DFT results

Crystal	Symmetry	System	Functional	Remark	Result
stannite CZGSe	#121	substitutional titanium on the copper site (Ti$_{Cu}$), sublattice concentration 1/8	PET-OMat-S (machine-learned potential)	-	substitutional energy -0.35 eV
CrMnCoGe	F-43m	-	r²SCAN	-	compression modulus 123 GPa
AlGaTe$_2$	#8	(001) in-plane biaxial strain of -1.5%	rVV10	-	cell volume per atom 31.3 Å^3/atom
BaNiS3	P63/mmc	-	PET-OMAD-S (machine-learned potential)	without LO-TO splitting	highest-frequency Γ mode without LO–TO splitting 339 cm⁻¹
B$_6$Ta$_2$V$_3$	#65	-	r²SCAN	-	imaginary permittivity ε″ at 633 nm 21
Li$_2$PtO$_3$ (lithium platinate)	#12	-	r²SCAN	-	shortest Pt–O bond length 2.03 Å; shortest Li–O bond length 2.09 Å
In$_2$S$_6$Zn$_3$	#156	-	HSE06+SOC	-	undoped electrical conductivity over relaxation time along the a axis at 600 K 0.0031 ×10¹⁸ per Ω m s; undoped electrical conductivity over relaxation time along the a axis at 900 K 0.057 ×10¹⁸ per Ω m s
NiAl (111)/Ba$_2$ZnN$_2$ (110) stack, lattice match 4	-	-	r2SCAN+rVV10 with HSE06 band edges	this method failed a lab check: a barrier's change between two metals on one substrate	Schottky barrier height for electrons 0.0808 eV; Schottky barrier height for holes 1.10 eV